DFT results

Compound	Symmetry	Theory	Result
Ni2GeSi	P21/m	RPBE	conventional cell volume 107.2 Å³; number of formula units Z 2; volume per atom 13.40 Å³
GeZr2	P4/nmm	PET-MAD-S 1.6 (machine-learned potential)	unit-cell volume (Z = 2) 122.5 Å³